DFT results

Within DFT (PBEsol), Mn5Tl2Al (I4/mmm) (remark: not the ground state) is found to have a magnetic moment per formula unit of 10.35 μB. rhombohedral VFeO3 (R32) was studied in DFT (PBEsol), where its magnetic moment per formula unit equals 4.71 μB.